DFT results

beryllium telluride (BeTe) [P4/nmm], temperature: 300, bands: hse06, carriers: holes, doping: 19; phonons at Γ and the response to a field (r2SCAN+rVV10); static permittivity, as AMSET was given it 8.6; polar phonon's effective energy 51 meV